Within r2SCAN+U, NiFe3Cr2(PO4)6 [P1] is found to have an E above hull of 75 meV atom⁻¹ and a density ρ of 3.56 g/cm³.

melt-quenched amorphous Ge–Se–S (17 at.% Ge, 30 at.% Se and 53 at.% S) was studied in r2SCAN with HSE06's shift (remark: a learned potential made the glass), where its refractive index n at λ = 1550 nm equals 2.231.

Within r2SCAN+rVV10, AlInN2(010) [wurtzite (10-10)]/AlN(11-20) is found to have an ideal work of separation of 1.84 J m-2, a shortest distance across the interface of 1.62 Å and an interface dipole of 0.144 eV.

Within r2SCAN with spin–orbit coupling, MgTi2V [P4/mmm] is found to have a spin part of the magnetisation of 0.19 T.

TlSe-type TlInSe2 was studied in r2SCAN with spin–orbit coupling (remark: The undoped crystal's own electrons and holes change the coefficient by 10 μV/K or more up to 10¹⁸ per cm³ at 900 K, and the second set's often at heavier doping and lower temperature too. Those values hang on the gap, and on giving electrons and holes the same relaxation time. r2SCAN usually makes a gap too narrow. HSE06 gives these bands a gap of 0.89 eV), where its thermoelectric power of the undoped crystal at 600 K with density-of-states scattering equals -106 μV/K and its thermoelectric power of the undoped crystal at 900 K with density-of-states scattering equals -81 μV/K.

In2SnS [I-42d] was studied in PET-OMat-S (machine-learned potential), where its lowest zone-centre optic mode frequency (negative when imaginary) equals 33.27 cm-1.

Within r2SCAN, HfF4 [I4_1/amd] is found to have a conduction-band effective mass of 10.00 m_e.

Within r2SCAN, the (20-1) surface of Ni5Sb2 [C2/m] (terminated by NiSb over Ni3Sb) is found to have a γ_surf of 1.10 J m-2.

Within r2SCAN, BaCd2Ge2 [I4/mmm] is found to have a free-carrier plasma frequency of 3.12 eV, a root-mean-square Fermi velocity of 7.19 ×10⁵ m/s, a ρ_0 × λ of 39.1 ×10⁻¹⁶ Ω m², a lowest Drude plasma frequency of 2.76 eV, a largest principal plasma frequency of 3.29 eV and a product of bulk resistivity and mean free path (ρ_0λ) along the optimal axis of 36.9 ×10⁻¹⁶ Ω m².

Magnesium at the iridium position in Cr3Ir [Pm-3n] (12.5% Mg doping) was studied in r2SCAN, where its lattice parameter a equals 4.619 Å, its average bond length at the dopant site (12 nearest neighbors) equals 2.614 Å and its relative change in volume per atom equals 0.473 %.

CsRbLiI3 [Cmcm] was studied in r2SCAN+rVV10, where its E above hull equals 6 meV atom⁻¹, its cohesive energy per atom equals 2.89 eV/atom, its density ρ equals 4.03 g/cm³ and its E_form (SOC) equals -1.613 eV/atom.

LiAgHgI4 [I-4] was studied in r2SCAN+rVV10 shifted to the HSE06 gap, where its theoretical E_onset − E_g equals 0.03 eV, its E_onset (direct absorption, α = 10/μm) equals 3.20 eV, its direct contribution to the absorption coefficient at 589 nm equals 0.00 per μm and its limiting efficiency of a 0.5-micrometre-thick solar cell based on the direct absorption spectrum equals 9.3 %.